When magnetite (Fe₃O₄) is calculated with HSEsol, the unit cell volume (Z = 8) is 579.6 Å³ and the volume per atom is 10.35 Å³.

When CrS₂ in I4̄2d is calculated with PBE, the cell volume V is 295.6 Å³, the number of formula units Z is 4 and the volume per atom is 24.64 Å³.

We ran r2SCAN on Cs₅HBr₄ in I4/m and found that its cell volume is 926.4 Å³, its number of atoms in the cell is 20 and its volume per atom is 46.32 Å³.

When Mn₆B₂C in C2/m is calculated with r2SCAN, the conventional cell volume (Z = 2) is 184.7 Å³.